Computed values

Within DFT (r2SCAN), Mg2ZnTe3 (space group P-3m1) is found to have an enthalpy of formation of -0.70 eV per atom.
Zn3GaAlSe6 (space group R3) was studied in r2SCAN shifted to the HSE06 gap, where its RI at 589 nm (polarization ⊥ c) equals 2.60 and its refractive index for 589 nm light polarised parallel to the c-axis equals 2.63.
Within B3LYP, β-Ga2Se3 (space group Cc) is found to have an enthalpy of formation of -0.71 eV per atom. As measured, Ga2Se3 (phase not stated) has a formation enthalpy of -406 kJ/mol.
WC-type MoP(0001) covered by hexagonal Zr5Ge3(10-10) was studied in r2SCAN+rVV10, where its W_sep equals 4.37 J/m2, its shortest interfacial contact distance equals 2.55 Å and its contact potential Vc equals 0.13 eV.
Within hybrid DFT (HSE06), Cd3Hg3S4Se2 (space group P3m1) is found to have a calculated band gap Eg of 0.58 eV.
Within DFT (r2SCAN), TiIr5Al4 (space group P4/mmm) is found to have a volume-specific absorption cross-section σ_abs/V of a small sphere in H₂O (400–700 nm) of 14 μm²/μm³ and a volume-specific absorption cross-section σ_abs/V of a small sphere in H₂O (700–1350 nm) of 6.2 μm²/μm³.
Within hybrid DFT (HSE06), Ga on Hf's site next to Y on Zr's site in HfZrO4 (space group Pc) (an ordered alloy) is found to have a metastable ε(0/−) − Ev of 1.67 eV, a metastable Ec − ε(0/−) of 3.91 eV, a metastable ε(−/2−) − Ev of 1.09 eV and a metastable Ec − ε(−/2−) of 4.49 eV.
Within r2SCAN+rVV10 shifted to the HSE06 gap, Tl3DyBi2S6 (space group C2/m) is found to have a zero-frequency electronic refractive index of 3.16, an ε∞ of 9.97, a RI at 589 nm of 3.79, an optical birefringence (λ → ∞) of 0.043, a Δn(589 nm) of 0.041 and a direct absorption onset at α = 1 μm⁻¹ of 2.13 eV.
Ti2W4CN5 (space group P3m1) was studied in rev-vdW-DF2 (remark: doubtful: it includes the strain energy of another functional's geometry), where its enthalpy of formation equals -0.75 eV per atom.
Ag3LaGa2O6 (space group C2/m) (-2% strain applied along the [100] axis) was studied in DFT (r2SCAN), where its average electron effective mass equals 0.40 m0.
K3CmF8 (space group I4/mmm) was studied in r2SCAN shifted to the HSE06 gap, where its calculated offset of the absorption onset above the band gap equals 0.03 eV, its direct absorption onset at α = 10 μm⁻¹ equals 1.22 eV and its ideal solar cell efficiency for a 0.5 μm thick absorber with direct absorption only equals 26.3 %.
YZr2Zn (space group P4mm) was studied in PET-OMat-S (machine-learned potential) (remark: without LO-TO splitting), where its highest Γ-point phonon frequency equals 162 cm⁻¹.
YBi2O4I (space group P4/mmm) (300 K) was studied in DFT (r2SCAN), where its upper cut-off frequency enclosing 50% of the integrated spectral thermal conductivity κ(ω) for 100 nm grains equals 76 cm⁻¹ and its upper cut-off frequency enclosing 90% of the integrated spectral thermal conductivity κ(ω) for 100 nm grains equals 300 cm⁻¹.
ML MoTe2 covered by cubic ZrO2(111) was studied in r2SCAN+rVV10 (remark: it rests on a soft mode; this method missed its lab check), where its film k-value (static, out-of-plane) equals 37.4.
Holes in delafossite YCuO2 (space group R-3m) was studied in r2SCAN + spin-orbit coupling, where its maximum power factor divided by relaxation time at room temperature equals 41 ×10¹⁰ W/(m K² s), its maximum power factor divided by relaxation time at 600 K equals 58 ×10¹⁰ W/(m K² s) and its maximum power factor divided by relaxation time at 900 K equals 63 ×10¹⁰ W/(m K² s).
glassy Hf0.94Si0.06ON0.67 was studied in r2SCAN+rVV10 (remark: a learned potential made the glass), where its gravimetric density equals 9.635 g/cm3, its Young modulus equals 158.807 GPa, its mean cation coordination number equals 5.872, its average nearest-neighbor bond length equals 2.113 Å and its energy of formation ΔEf equals -2.835 eV per atom.